Simulation summary

compound & space group & functional & distance from Sn to its farthest first-shell neighbor [angstrom] \\
\hline
orthorhombic SnPSe & Pnna & r2SCAN+rVV10 & 2.571 \\